## CaGa2TiO6 in R3, no. 146
GGA-PBEsol results
unit cell volume (hexagonal axes, 30 atoms): 319.9 Å³

## 211 MAX phase V2AlC
GGA-PBE results
unit cell volume (8 atoms): 96.32 Å³
volume per atom: 12.04 Å³

## Sc3Ti3Ru2Al4 in I4/mmm, no. 139
r²SCAN+D3(BJ)-ATM results
unit cell volume (24 atoms): 396.4 Å³

## Sr2IrPtSi2 in P-4m2, no. 115
GGA-PBEsol results
unit cell volume (6 atoms): 138.1 Å³

## TiRu5Si4 in P4/mmm, no. 123
BEEF-vdW results
unit cell volume: 130.8 Å³
number of atoms in the cell: 10

## K2ClF in P4/mmm
GGA-PBEsol results
unit cell volume (Z = 1): 101.7 Å³

## CaScSb2 in I4/mmm, no. 139
HSE results
unit cell volume (Z = 4): 455.5 Å³
volume per atom: 28.47 Å³

## Sr2ZnSn2OS6 in P-42_1m, no. 113
revPBE+D3 results
unit cell volume (24 atoms): 582.2 Å³

## ZrGeSi2N4O2 in P1, no. 1
DFT-LDA results
unit cell volume: 134.0 Å³
number of formula units Z: 1

## Ti4IrAu in P4/mmm, no. 123
PET-OMat-S (machine-learned potential) results
unit cell volume (6 atoms): 98.45 Å³

## GeBiSbTe4 in C2/m, no. 12
MACE-MPA-0 (machine-learned potential) results
unit cell volume: 876.1 Å³
number of atoms in the cell: 28
volume per atom: 31.29 Å³

## TiAl8 in I4/mmm, no. 139
PET-OMat-S (machine-learned potential) results
unit cell volume (Z = 2): 294.4 Å³

## CaScMn2Ge2 in P-3m1
MACE-MPA-0 (machine-learned potential) results
unit cell volume: 118.4 Å³
number of atoms in the cell: 6

## Ti3CO3 in P2_1/m, no. 11
r²SCAN results
unit cell volume (14 atoms): 149.0 Å³

## Li3MnAgBi2 in I2_12_12_1, no. 24
r²SCAN+rVV10 results
unit cell volume: 591.1 Å³
number of atoms in the cell: 28

## PbGeTeO6 in P312, no. 149
r²SCAN+rVV10 results
unit cell volume (9 atoms): 122.0 Å³

## L12 Ni3Sn in Pm-3m
PET-OMAD-S (machine-learned potential) results
unit cell volume (4 atoms): 49.70 Å³
volume per atom: 12.42 Å³

## Rb3PaU3Se8 in R-3m, no. 166
r²SCAN+rVV10 results
unit cell volume (hexagonal axes): 1517 Å³
number of atoms in the cell: 45
volume per atom: 33.71 Å³

## HfZrNiSi3 in Amm2, no. 38
HSE results
unit cell volume (Z = 2): 194.6 Å³

## Sn2GePb in P-6m2, no. 187
r²SCAN results
unit cell volume: 268.2 Å³
number of atoms in the cell: 8

## Ag2Ga2SO3 in C2, no. 5
GGA-PBEsol results
unit cell volume (16 atoms): 238.1 Å³

## NbIrSi in Pnma, no. 62
r²SCAN results
unit cell volume: 177.6 Å³
number of atoms in the cell: 12

## MnSn3O8 in P2_1/c, no. 14
r²SCAN+rVV10 results
unit cell volume: 270.2 Å³
number of atoms in the cell: 24

## Sr2Ni3Pd3Sn in P1, no. 1
PET-OMat-S (machine-learned potential) results
unit cell volume: 170.8 Å³
number of atoms in the cell: 9
volume per atom: 18.98 Å³

## Ba2Sr in Immm, no. 71
r²SCAN results
unit cell volume (Z = 2): 381.3 Å³

## GeHf5N8 in I-4
GGA-PBE results
unit cell volume: 412.5 Å³
number of atoms in the cell: 28

## YAG (Y3Al5O12) in Ia-3d
r²SCAN results
unit cell volume (160 atoms): 1733 Å³

## LiRhPtBi in F-43m, no. 216
GGA-PBE results
unit cell volume: 272.2 Å³
number of formula units Z: 4

## CuPt4 in I4/m, no. 87
PET-MAD-S 1.6 (machine-learned potential) results
unit cell volume (10 atoms): 146.7 Å³
volume per atom: 14.67 Å³

## Dy3Sc2S7 in C2/m
r²SCAN results
unit cell volume: 507.6 Å³
number of formula units Z: 2

## wurtzite-derived Zn2PN3
SOGGA results
unit cell volume: 248.2 Å³
number of atoms in the cell: 24

## Ta2Br in C2/m
PET-MAD-S 1.6 (machine-learned potential) results
unit cell volume (Z = 2): 112.4 Å³